Calculated properties

With HSE06+D3, we obtain for Bi₂MgS₄ (bismuth magnesium sulfide) (R3̄m) a volume of the unit cell (hexagonal axes, 21 atoms) of 473.8 Å³.
With DFT-r2SCAN, we obtain for ordered Sn₀.₂₅Ge₀.₇₅S₀.₂₅Te₀.₇₅ (Pm) a unit cell volume (8 atoms) of 223.4 Å³.
Calculations on SrPtPoO6 (P312) with PET-MAD-S 1.6 (machine-learned potential) yield a volume of the unit cell (Z = 1) of 134.9 Å³ and a volume per atom of 14.99 Å³.
With DFT-r2SCAN, we obtain for ZnSe2 (Fm-3m) a unit cell volume of 257.0 Å³ and a number of formula units Z of 4.
With DFT-r2SCAN, we obtain for Co2GaGe2 (P3m1) a conventional cell volume of 66.75 Å³ and a number of atoms in the cell of 5.
Calculations on FeTeSe (Pmn2₁) with DFT-PBE yield a volume of the conventional unit cell (6 atoms) of 113.8 Å³.
Calculations on Li4ZrTiO6 (C2) with DFT-PBEsol yield a unit-cell volume of 221.7 Å³, a number of formula units Z of 2 and a volume per atom of 9.239 Å³.
Calculations on TaVO5 (I4mm) with DFT-PBEsol yield a cell volume V of 238.7 Å³ and a number of formula units Z of 2.
Calculations on SnSb3 (Pmm2) with PET-MAD-S 1.6 (machine-learned potential) yield a conventional cell volume of 122.7 Å³, a number of atoms in the cell of 4 and a volume per atom of 30.68 Å³.
With EAM (force field), we obtain for Mg (Fm3̄m) a cell volume (4 atoms) of 92.54 Å³.
Calculations on EuGa₂Se₄ (europium gallium selenide) (Fddd) with HSE06+D3 yield a cell volume V (Z = 32) of 5640 Å³.
With DFT-PBEsol, we obtain for Y₃CuZn₂Al₃ intermetallic (P6̄2m) a unit cell volume of 172.8 Å³ and a number of atoms in the cell of 9.
Calculations on Cu₂RhPt intermetallic (P4mm) with DFT-PBE yield a cell volume (4 atoms) of 53.94 Å³ and a volume per atom of 13.49 Å³.
Calculations on GdPdSb₂ (gadolinium palladium antimonide) (P4/nmm) with DFT-r2SCAN yield a cell volume V (8 atoms) of 191.0 Å³.
With N12, we obtain for MgGeSb₂ (I4̄2d) a volume of the unit cell of 494.5 Å³, a number of formula units Z of 4 and a volume per atom of 30.91 Å³.
With PET-OMAD-S+D3(BJ) (machine-learned potential), we obtain for ordered In₀.₂₅Ga₀.₅Al₀.₂₅As (P4̄m2) a cell volume V (8 atoms) of 186.9 Å³ and a volume per atom of 23.36 Å³.
With DFT-PBE, we obtain for CaIrSn₃ intermetallic (P3₁21) a unit cell volume of 368.0 Å³ and a number of formula units Z of 3.
With DFT-PBEsol, we obtain for Hf₂Zn₂Sn intermetallic (Cmmm) a volume of the conventional unit cell of 179.7 Å³ and a number of formula units Z of 2.
With DFT-r2SCAN, we obtain for MoCoPt₂ intermetallic (C2/m) a unit cell volume of 679.7 Å³ and a number of atoms in the cell of 48.
Calculations on LaCuSe₂ (lanthanum copper selenide) (P2₁/c) with DFT-r2SCAN yield a unit cell volume (Z = 4) of 373.9 Å³.
With PET-OMat-S (machine-learned potential), we obtain for Ca₆LiNa₂N₃Se₃ (C2/m) a unit-cell volume (Z = 2) of 606.5 Å³.
With r²SCAN+D3(BJ)+SOC, we obtain for In₃As₂ (indium arsenide) (R3̄m) a unit cell volume (hexagonal axes) of 356.9 Å³ and a number of atoms in the cell of 15.
With DFT-PBEsol, we obtain for Fe₂CoAl intermetallic (F4̄3m) a unit cell volume (Z = 4) of 178.1 Å³.
Calculations on NaGdO₂ (sodium gadolinium oxide) (I4₁/amd) with DFT-PBE yield a unit-cell volume of 232.6 Å³ and a number of atoms in the cell of 16.